Calculated properties

Compound  Space group  Method  Result
Eu<sub>5</sub>Mn<sub>2</sub>O<sub>12</sub> (europium manganese oxide)  C2/m, no. 12  DFT-r2SCAN  formation energy relative to the convex hull 0.0 meV per atom; cohesive energy 5.48 eV per atom; N(E<sub>F</sub>) 0.45 per eV per atom; band value of the electronic specific heat coefficient 19.9 mJ/(mol K²); D<sub>calc</sub> 7.05 g/cc
Co<sub>5</sub>MnSe<sub>8</sub> (cobalt manganese selenide)  F-43m, no. 216  DFT-r2SCAN  vib. entropy (50 K) 29 J/(mol K); vib. entropy (100 K) 118 J/(mol K); vib. entropy (200 K) 290 J/(mol K); vib. entropy (298 K) 413 J/(mol K); vib. entropy (600 K) 647 J/(mol K); vib. entropy (1000 K) 823 J/(mol K)
La-Pd-Cu compound LaPdCu  P-6m2, no. 187  DFT-r2SCAN  formation energy relative to the convex hull 23 meV per atom; cohesive energy 4.53 eV per atom; N(E<sub>F</sub>) 0.60 per eV per atom; band value of the electronic specific heat coefficient 4.23 mJ/(mol K²); D<sub>calc</sub> 7.91 g/cc
Ni-Bi compound Ni<sub>2</sub>Bi  Fd-3m, no. 227  PBEsol+DMFT  linear specific heat coefficient γ 39.66 mJ/(mol K²)
Zr-Co-Ga compound Zr<sub>4</sub>CoGa<sub>3</sub>  Pmm2, no. 25  PBEsol+DMFT  linear specific heat coefficient γ 13.792 mJ/(mol K²)
La<sub>4</sub>CoSb<sub>2</sub> (lanthanum cobalt antimonide)  I4/mmm, no. 139  r²SCAN+rVV10  formation energy relative to the convex hull 47 meV per atom; cohesive energy 4.82 eV per atom; N(E<sub>F</sub>) 0.75 per eV per atom; band value of the electronic specific heat coefficient 12.39 mJ/(mol K²); D<sub>calc</sub> 6.63 g/cc; ΔE<sub>f</sub> with SOC -0.889 eV per atom
LaYZn2Ge2  P6_3/mmc  DFT-r2SCAN  formation energy relative to the convex hull 33 meV per atom; cohesive energy 3.90 eV per atom; N(E<sub>F</sub>) 0.42 per eV per atom; band value of the electronic specific heat coefficient 5.94 mJ/(mol K²); D<sub>calc</sub> 6.44 g/cc
Cu2Ni2AsP  P4mm  PBEsol+DMFT  linear specific heat coefficient γ 10.032 mJ/(mol K²)